{"formula": "BaIr₂GaGe", "sg": "#107", "xc": "r2SCAN", "occupation n_5p per Ba atom": 5.9, "occupied Ba 5p band center relative to the Fermi level [eV]": -13.25, "occupation n_5d per Ir atom": 8.2, "occupied Ir 5d band center relative to the Fermi level [eV]": -2.66, "occupation n_4s per Ga atom": 1.4, "occupied Ga 4s band center relative to the Fermi level [eV]": -6.64}